Ga2AlPSb2 (P3m1) | HISS | bulk modulus: 67 GPa
Ac2PbAt2 (R-3m) | r2SCAN shifted to the HSE06 gap + spin-orbit coupling | RI (long-wavelength limit): 3.49 | electronic dielectric constant: 12.2 | real part of the complex refractive index at 589 nm: 2.89 | long-wavelength birefringence: 0.795 | Δn(589 nm): 0.890 | direct absorption onset at α = 1 μm⁻¹: 0.65 eV
Sc3Hf2Si4 (P41212) | DFT (r2SCAN) | scandium 3d density of states at the Fermi energy per eV per scandium atom: 0.85 | hafnium 5d density of states at the Fermi energy per eV per hafnium atom: 0.99 | silicon 3p density of states at the Fermi energy per eV per silicon atom: 0.13
Mo3Po2S4 (Cmcm) | HSE06+D3 | average volume per atom: 20 Å³ per atom
LiGdF4 (I41/a) | r2SCAN+rVV10 | ΔHf: -4.0 eV atom⁻¹
K2CuAuI6 (I4/mmm) | hybrid DFT (HSE06) | average volume per atom: 41 Å³ per atom
zirconium digermanide (I4_1/amd) | DFT (r2SCAN) | net magnetization: 0.0 Bohr magnetons per atom
antimony triselenide (C2/m), H interstitial, under the most favorable growth conditions for the defect | r2SCAN+rVV10 with HSE06 band edges | defect formation energy E^f for a mid-gap Fermi level: 1.27 eV
Zr4CuAl (P-6m2), (10-11) surface | DFT (r2SCAN) | surface energy γ: 1.8 J/m²
C11H11NO5Zn (P-1) | r2SCAN+rVV10 | conduction-band effective mass: 24.00 m_0
Hg (R-3m) | DFT (r2SCAN) | wavelength of the dip in R(λ): 630 nm | R_min at the reflectivity dip: 34 %
VP2O7 (P2_1) | r2SCAN+U | effective mass of electrons at an angle of 4° to the crystallographic a axis: 1.7 m_0 | effective electron mass in the b direction: 23 m_0 | electron mass 4° off the ab-plane normal: 34 m_0
β-(AlxIn1−x)2O3 (x = 0.75)–β-Al1.5In0.25Ga0.25O3 heterointerface, coherently strained to (010)-oriented β-Ga2O3 | a dielectric-dependent hybrid + spin-orbit coupling | Ec(second layer) - Ec(first layer): 0.154 eV | theoretical Eg(first layer): 6.079 eV | theoretical Eg(second layer): 6.176 eV
Ba2Rh2Sn2N (C2/m) | DFT (r2SCAN) | elastic tensor component C44: 25.2 GPa | elastic tensor component C55: 23.0 GPa | elastic tensor component C66: 25.7 GPa | elastic tensor component C15: -6.0 GPa | elastic tensor component C25: 5.5 GPa | elastic tensor component C35: 0.8 GPa
Eu2PBr (R-3m), europium-151 Mössbauer spectra | r2SCAN+rVV10 | δ(Eu) relative to EuF3: -10.0 mm/s | quadrupole coupling eQV_zz at the Eu site: 7.17 mm/s | principal EFG component Vzz at the Eu site: 5.70 ×10²¹ V/m² | electric field gradient asymmetry η at the europium nucleus: 0.00
Sr2YS3 (Fddd) | hybrid DFT (HSE06) | theoretical band gap: 0.0 eV